| Formula | Symmetry | Method | Cell volume V [Å³] | Number of formula units Z |
|---|---|---|---|---|
| In₂Sn₇ | P-31m | r2SCAN | 245.3 | 1 |
| InGeGaSe₃ | Fmm2 | PBEsol | 534.2 | 4 |